DFT results

Compound  Space group  Method  Result
BiNd₂Rb₃Se₆  C2/m  r2SCAN+rVV10  unit cell volume (Z = 2) 768.5 Å³
HfS2  P-3m1  DFT-r2SCAN  unit cell volume (3 atoms) 70.68 Å³